We ran HSE06 on CsRbLi4BiSb in Pmm2, #25 (at 4 GPa) and found that its longest distance from Rb to its first shell of neighbours is 3.845 Å and its change in volume is -16.20 %.